{"formula": "orthorhombic Br2ISc", "sg": "Cmcm", "xc": "OFR2", "cell volume V (Z = 4) [Å³]": 502.2}
{"formula": "GaInO3", "sg": "Cm", "xc": "MACE-MPA-0+D3(BJ) (machine-learned potential)", "unit cell volume [Å³]": 247.7, "number of atoms in the cell": 20, "volume per atom [Å³]": 12.38}
{"formula": "monoclinic Ba2CuGe2Rh", "sg": "P2_1", "xc": "GGA-PBE", "cell volume V [Å³]": 309.7, "number of formula units Z": 2, "volume per atom [Å³]": 25.81}
{"formula": "Y3Hg5", "sg": "P-62m", "xc": "r²SCAN+rVV10", "cell volume V [Å³]": 196.1, "number of formula units Z": 1}
{"formula": "orthorhombic CS2", "sg": "Pbcn", "xc": "rVV10", "volume of the conventional unit cell [Å³]": 304.0, "number of formula units Z": 4}
{"formula": "orthorhombic Cu3S5Sr2", "sg": "Immm", "xc": "LDA", "unit-cell volume (20 atoms) [Å³]": 381.0, "volume per atom [Å³]": 19.05}
{"formula": "orthorhombic Ge2Si5Sn", "sg": "Amm2", "xc": "GFN1-xTB (tight binding)", "unit cell volume [Å³]": 377.5, "number of formula units Z": 2}
{"formula": "monoclinic InTe2", "sg": "C2/m", "xc": "r²SCAN+rVV10", "volume of the unit cell [Å³]": 390.8, "number of atoms in the cell": 12}
{"formula": "orthorhombic Au3BaSr", "sg": "Cmcm", "xc": "r²SCAN", "volume of the conventional unit cell [Å³]": 579.4, "number of formula units Z": 4}
{"formula": "SiGe5", "sg": "P21/m", "xc": "r²SCAN", "cell volume V (Z = 2) [Å³]": 267.2, "volume per atom [Å³]": 22.26}
{"formula": "tetragonal CMo", "sg": "P4_2mc", "xc": "r²SCAN", "cell volume [Å³]": 82.72, "number of atoms in the cell": 8}
{"formula": "cubic BRu3Ti", "sg": "Pm-3m", "xc": "r²SCAN", "cell volume V (Z = 1) [Å³]": 65.45}